First-principles data

According to r2SCAN meta-GGA, cubic Sn₂ClF₃ (No. 198) (remark: without LO-TO splitting) has a highest Γ-point phonon frequency of 429 cm^-1. At the PET-OMat-S (machine-learned potential) level, tetragonal AuHg₂AlS₄ (No. 121) (remark: without LO-TO splitting) shows a highest Γ-point phonon frequency of 395 cm^-1. At the DFT (PBEsol) level, orthorhombic Y₃GaSe₂ (No. 71) (-1% biaxial strain parallel to (001)) (remark: without LO-TO splitting) shows a highest Γ-point phonon frequency of 211 cm^-1. At the PET-OMat-S (machine-learned potential) level, MnCoGa (I4mm) (remark: without LO-TO splitting) shows a highest Γ-point phonon frequency of 257 cm^-1.